Q: What does PBEsol give for GeBiSbSe4 (I-4m2)?
A: The cell volume is 363.8 Å³ and the number of atoms in the cell is 14.

Q: What does r2SCAN+D3(BJ)-ATM give for Al3Ga2NPAs3 (Cm)?
A: The cell volume (Z = 2) is 386.6 Å³.

Task: estimate the r2SCAN+rVV10 result for CsTmCdTe3 (Cmcm).
Answer: cell volume 870.7 Å³, number of atoms in the cell 24 and volume per atom 36.28 Å³

Task: estimate the SOGGA result for MnNi3S4 (P-43m).
Answer: cell volume 128.3 Å³, number of formula units Z 1 and volume per atom 16.03 Å³

Task: estimate the HSE06 result for CuAlSeS (Pna21).
Answer: cell volume (16 atoms) 325.1 Å³

Q: What does r2SCAN+rVV10 give for LaAg3Sb2 (Pmma)?
A: The cell volume is 558.7 Å³, the number of atoms in the cell is 24 and the volume per atom is 23.28 Å³.

Task: estimate the PET-OMAD-S+D3(BJ) (machine-learned potential) result for ordered Mg0.4Zn0.6O (I-4m2).
Answer: cell volume (20 atoms) 232.7 Å³

Task: estimate the PBE result for indium monophosphide (P-6m2).
Answer: cell volume (Z = 1) 44.27 Å³ and volume per atom 22.13 Å³

Task: estimate the optB88-vdW result for CsGdHgSe3 (Cmcm).
Answer: cell volume 763.4 Å³ and number of formula units Z 4

Q: What does r2SCAN give for Ti6Nb3Au (P21/m)?
A: The cell volume is 347.0 Å³ and the number of atoms in the cell is 20.

Task: estimate the PBE result for Cs3AgI4 (P-421c).
Answer: cell volume 809.4 Å³ and number of formula units Z 2

Task: estimate the PBEsol result for Hg3Sb2 (Pn-3m).
Answer: cell volume 307.8 Å³, number of formula units Z 2 and volume per atom 30.78 Å³

Q: What does Buckingham (force field) give for titanium(IV) oxide (Pnma)?
A: The cell volume (Z = 4) is 205.3 Å³.

Q: What does vdW-DF-cx give for Zn5STe4 (R3m)?
A: The cell volume (hexagonal axes) is 819.5 Å³ and the number of formula units Z is 3.

Task: estimate the r2SCAN result for ZrMoSi (Pnma).
Answer: cell volume (Z = 4) 202.3 Å³

Task: estimate the PET-MAD-S 1.6 (machine-learned potential) result for fluorite silicon(IV) oxide.
Answer: cell volume (12 atoms) 93.13 Å³ and volume per atom 7.761 Å³